DFT results

| Crystal | Space group | System | Method | Remark | Result |
|---|---|---|---|---|---|
| Y4AuGa12 | Im-3m | - | r²SCAN | - | permittivity at 633 nm (ε1) -9.5; permittivity at 633 nm (ε2) 32 |
| cuprite Cu2O | - | - | r2SCAN + spin-orbit coupling | - | valence split off energy 0.13 eV; valence spin splitting 0.00 meV; valence spin splitting coefficient α 0.00 eV Å; conduction spin splitting 0.00 meV; conduction spin splitting coefficient α 0.00 eV Å |
| VFeAl12 | #38 | - | r²SCAN | - | electrons per atom (filled shells, V 3d) 4.3; band centre from the Fermi level (filled shells, V 3d) -1.32 eV; electrons per atom (filled shells, Fe 3d) 7.2; band centre from the Fermi level (filled shells, Fe 3d) -1.62 eV; electrons per atom (filled shells, Al 3p) 2.1; band centre from the Fermi level (filled shells, Al 3p) -4.05 eV |
| BaPdF5 | #2 | - | r2SCAN + spin-orbit coupling | - | valence spin splitting 0.00 meV; valence spin splitting coefficient α 0.00 eV Å; conduction spin splitting 0.00 meV; conduction spin splitting coefficient α 0.00 eV Å |
| MnGeCl4 | #12 | two-dimensional (2D) nanosheet, 2-layer | LDA | - | magnetic moment 0.8 μB per atom |
| Pt2Zn | #62 | - | r²SCAN | - | states at the Fermi level per eV per atom of its element (Pt 5d) 0.57; states at the Fermi level per eV per atom of its element (Zn 3d) 0.009 |
| tetragonal ZrO2 | - | under +1.5% shear between [001] and [110] | HSE | doubtful | hole mass (harmonic mean over directions) 1.480 m_e |
| Ca2MgP2 | #36 | - | r²SCAN | - | magnetic moment 0.0 μB per atom |
| TiMoGe4 | #22 | - | r²SCAN | - | phonon-limited resistivity at 300 K 58 μΩ cm |
| Cu2PSe4(1 0 1) | #121 | Se termination above Cu | r²SCAN | - | tensile surface stress averaged over directions -0.1 N/m |
| Y5Sn3C | #193 | - | r²SCAN | - | resistivity times mean free path along worst axis 72.6 ×10⁻¹⁶ Ω m²; spin polarisation of current -19 % |
| Y2LuAlO6 | #148 | - | r²SCAN | - | lowest optical phonon at the zone centre (negative if imaginary) 136.5 cm⁻¹; mean electronic relative permittivity 3.986; long-wavelength refractive index (mean over directions) 1.997; birefringence (extraordinary less ordinary index) -0.133 |